At the r²SCAN + spin-orbit coupling level, GaIn₇P₈ [F4̄3m] shows a valence split off energy of 0.095 eV, a valence spin splitting of 0.00 meV and a conduction spin splitting of 0.00 meV.
At the DFT-r2SCAN level, RuVW [P4/nmm] shows an electrons per atom (filled shells, V 3d) of 3.8, a band centre from the Fermi level (filled shells, V 3d) of -2.46 eV, an electrons per atom (filled shells, W 5d) of 5.0, a band centre from the Fermi level (filled shells, W 5d) of -2.85 eV, an electrons per atom (filled shells, Ru 4d) of 7.3 and a band centre from the Fermi level (filled shells, Ru 4d) of -3.00 eV.
According to DFT-r2SCAN, the (011) face of CaCuS₃Y [Cmcm] (terminated by Cu over S, from the bulk band edges) has a surface electron affinity of 4.3 eV.
At the DFT-r2SCAN level, Ba₅SrZn₆ [Cmmm] shows an elastic constant (C11) of 46.6 GPa, an elastic constant (C12) of 9.9 GPa, an elastic constant (C13) of 14.3 GPa, an elastic constant (C22) of 46.3 GPa, an elastic constant (C23) of 14.5 GPa and an elastic constant (C33) of 41.1 GPa.
According to DFT-r2SCAN, K2Cu2NpS4 [C2/m] has an effective density of valence states at 300 K of 6.6e+19 per cm³, a distance to the next valence band of its spin of 0.36 eV and a distance to the valence top of the other spin of 0.13 eV.
At the DFT-r2SCAN level, the (101̄1) face of Fe₆Ge₆Mg [P6/mmm] shows a work function of 4.2 eV.
According to r²SCAN, against HSE06's band edges, interstitial H in CuBe2AlTe4 [Pmn21] has a defect's donor level, below the conduction-band bottom of 1.68 eV, a defect's acceptor level, above the valence-band top of 0.54 eV, a defect's deepest level, from the nearer band edge of 0.54 eV and a formation energy of interstitial H⁺ at the valence-band top of 1.43 eV.
According to r²SCAN+rVV10, AuBr₆CuNa₂ [P1] has a calculated least direct gap of 0.31 eV and a calculated band gap with spin-orbit coupling of 0.21 eV.
According to G0W0 from r²SCAN, with spin-orbit coupling where it matters, averaged at 300 K, zinc-blende AsB (start: r²SCAN, carriers: holes) has a mean hole mass by G0W0 of 0.34 mₑ.
At the DFT-r2SCAN level, Ca₃Ga₂P₄ [Pnnm] shows a calculated least direct gap of 0.95 eV.
According to DFT-HSE06, Ba₂O₈SnTi₂ [C2/m] has a calculated band gap of 4.3 eV.
At the HSE06 + spin-orbit coupling level, Zn0.125Mg0.875S0.875Se0.125/Ge0.9375Sn0.0625 on GaAs(110) (remark: this method failed a lab check: barrier for electrons) shows an electron barrier from the first layer into the second of -0.436 eV.
According to DFT-r2SCAN, Ba₂C₆F₅Sr [P3m1] has a width of the clear window above the lowest plasmon of 1.34 eV, a width of the hyperbolic range of photon energy of 1.07 eV, a chroma C* of 69, a lightness L* of 50, a redness a* of 48 and a yellowness b* of 49.
At the r²SCAN+U level, Cs₂Cu₂O₁₉Si₈ [P2₁/m] shows an energy of formation of -2.8 eV per atom.
According to r²SCAN+rVV10, Cs₂Gd₆N₂Te₇ [C2/m] has an electron density of states mass of 1.3 m_e, an effective density of conduction states at 300 K of 3.5e+19 per cm³, a distance to the next conduction band of its spin of 0.43 eV, a hole mass of 0.41 m_e, a hole density of states mass of 0.70 m_e and an effective density of valence states at 300 K of 1.5e+19 per cm³.
At the r²SCAN+rVV10 level, SrCa3Al2Ge2O12 [Pm] shows a volume of 10 Å³ per atom.